| formula | symmetry | functional | remark | total magnetic moment [μB per formula unit] |
|---|---|---|---|---|
| LuSbO4 | I4_1/a | r2SCAN+rVV10 | - | 0.00 |
| MnCoPt6 | P4/mmm | DFT (PBEsol) | other calculations of this phase find no net moment | 7.30 |